Computed values

Formula  Space group  Method  Coherence fraction κC/κL at room temperature (r2SCAN+U, BTE) [%]  Average frequency-normalised phonon broadening at room temperature at the r2SCAN+U level [%]
RbNaMo2O4  P2/m  Boltzmann equation in r²SCAN+U  8.84  4.8